Y$_{6}$P$_{2}$Se$_{3}$S (C2/m) / r2SCAN meta-GGA / elastic constant (C44): 86.2 GPa / elastic constant (C55): 47.6 GPa / elastic constant (C66): 41.5 GPa / elastic constant (C15): 21.2 GPa / elastic constant (C25): -11.1 GPa / elastic constant (C35): -8.5 GPa
Pd$_{4}$Zr$_{2}$HfAs$_{4}$ (Pm), holes / r2SCAN+SOC (remark: The undoped crystal's own electrons and holes change the coefficient by 10 μV/K or more up to 10²⁰ per cm³ at 300 K, up to 10²¹ at 600 K and up to 10²¹ at 900 K, and the second set's often at heavier doping and lower temperature too. Those values, of which some even have their sign reversed, hang on the overlap, and on giving electrons and holes the same relaxation time. r2SCAN can close a real gap. HSE06 gives these bands no gap) / Seebeck coefficient at 900 K (doping 1e+18 per cm³): 8 μV/K / Seebeck coefficient at 900 K (doping 1e+19 per cm³): 9 μV/K / Seebeck coefficient at 900 K (doping 1e+20 per cm³): 14 μV/K / Seebeck coefficient at 900 K (doping 1e+21 per cm³): 44 μV/K
TaPtGe (P21/m) / HSE06 hybrid DFT / volume: 16.1 Å³ per atom
Mn$_{5}$CrNb$_{2}$B$_{2}$ (P4/mbm) / r2SCAN meta-GGA / electrons per atom (filled shells, Nb 4d): 4.3 / band centre from the Fermi level (filled shells, Nb 4d): -2.81 eV / electrons per atom (filled shells, Cr 3d): 5.1 / band centre from the Fermi level (filled shells, Cr 3d): -2.68 eV / electrons per atom (filled shells, Mn 3d): 5.8 / band centre from the Fermi level (filled shells, Mn 3d): -2.58 eV